Computed values

crystal & space group & system & theory & maximum PF/τ at 300 K [×10¹⁰ W/(m K² s)] & maximum PF/τ at 600 K [×10¹⁰ W/(m K² s)] & maximum PF/τ at 900 K [×10¹⁰ W/(m K² s)] \\
\hline
KBrF6 & R-3m & holes & HSE06+SOC & 13 & 22 & 23 \\
CdZnSe₂ & I4̄2d & n-type carriers & r²SCAN+SOC & 1.3 & 3.6 & 6.5 \\